EuN10Si7 [#7] by r2SCAN => net moment 7.00 μB per formula unit
GeMnO4 [#12] by PBEsol+SOC (remark: another spin order may be lower) => net moment 3.00 μB per formula unit